When NpMnBa$_2$S$_5$ (space group Cmc2$_1$) is calculated with r2SCAN+rVV10, the effective hole mass along the crystallographic c axis is 2.9 mₑ, the m*$_h$,b is 4.4 mₑ and the m$_h$* along a is 40 mₑ.
We ran DFT (r2SCAN) on Cu$_2$AgF$_8$ (space group P2$_1$/c) and found that its hole mass 11° off the ab-plane normal is 9.0 mₑ and its m*$_h$,b is 11 mₑ.
When Ra$_2$MgB$_2$O$_6$ (space group R$\bar{3}$m) is calculated with DFT (r2SCAN), the valence-band hole effective mass within the ab plane is 1.9 mₑ and the effective hole mass along the crystallographic c axis is 11 mₑ.
We ran DFT (r2SCAN) on ordered Cs$_{1.5}$Na$_{0.5}$CrO$_4$ (space group P$\bar{3}$m1) and found that its valence-band hole effective mass within the ab plane is 10 mₑ and its effective hole mass along the crystallographic c axis is 3.1 mₑ.
When MnTiO4 (space group P21/c) is calculated with r2SCAN+U, the m*$_h$,b is 1.7 mₑ, the m$_h$* at 6° from [10$\bar{1}$] is 1.8 mₑ and the m$_h$* at 6° from [101] is 2.2 mₑ.
When AgBrCl$_2$ (space group R$\bar{3}$m) is calculated with r2SCAN+rVV10, the valence-band hole effective mass within the ab plane is 1.5 mₑ and the effective hole mass along the crystallographic c axis is 0.98 mₑ.
When Mg3Al2N4 (space group C2/c) is calculated with DFT (r2SCAN), the valence-band hole effective mass at an angle of 18° to the reciprocal axis a* is 0.73 mₑ, the m*$_h$,b is 3.8 mₑ and the effective hole mass along a direction tilted 18° from the c axis is 5.2 mₑ.
When KTl2SeF (space group P21/m) is calculated with r2SCAN+rVV10, the m*$_h$,b is 1.2 mₑ, the valence-band hole effective mass at an angle of 4° to the reciprocal axis a* is 1.2 mₑ and the effective hole mass along a direction tilted 4° from the c axis is 3.2 mₑ.
When Ni$_9$ZnO$_{10}$ (space group P$\bar{1}$) is calculated with r2SCAN+U, the hole mass m$_h$ at 5° off the b-axis is 0.77 mₑ and the valence-band hole effective mass at an angle of 6° to the reciprocal axis a* is 5.0 mₑ.
We ran DFT (r2SCAN) on Tl2AgIn3F12 (space group R-3m) and found that its valence-band hole effective mass within the ab plane is 27 mₑ and its effective hole mass along the crystallographic c axis is 26 mₑ.
When NpCo$_2$Br$_8$ (space group C2/m) is calculated with r2SCAN+U+rVV10, the m*$_h$,b is 0.97 mₑ and the m$_h$* at 17° from [101] is 4.9 mₑ.
We ran r2SCAN+U on Ti$_2$MnNiO$_6$ (space group R3) and found that its valence-band hole effective mass within the ab plane is 7.6 mₑ.
When MoFeSr$_3$O$_7$ (space group I4mm) is calculated with r2SCAN+U, the valence-band hole effective mass within the ab plane is 1.0 mₑ.
We ran DFT (r2SCAN) on Al$_{10}$Ge$_2$O$_{19}$ (space group Cmc2$_1$) and found that its m$_h$* along a is 4.8 mₑ and its effective hole mass along the crystallographic c axis is 6.5 mₑ.
When PuAc$_6$O$_{12}$ (space group R$\bar{3}$) is calculated with DFT (r2SCAN), the valence-band hole effective mass within the ab plane is 23 mₑ and the effective hole mass along the crystallographic c axis is 20 mₑ.
When SnAl$_2$Na$_2$S$_6$ (space group C2/m) is calculated with DFT (r2SCAN), the m$_h$* along a is 0.41 mₑ, the m*$_h$,b is 0.61 mₑ and the out-of-plane hole effective mass (⊥ ab) is 24 mₑ.